* Ta2MgN3 [P6_3/mcm]: LDA net magnetic moment 0.00 μB/atom
* CuMgY [P-62m]: r2SCAN bulk modulus 63 GPa
* R-3m Ti5Al2C3(0001) on top of Pm-3m ErMg(111): r2SCAN+rVV10 work of separation 3.04 J/m², shortest distance across 2.86 Å, contact potential 1.52 eV
* Ga3AlN20O56 [I-4], non-spin-polarized: HSE06+D3 formation energy -0.42 eV/atom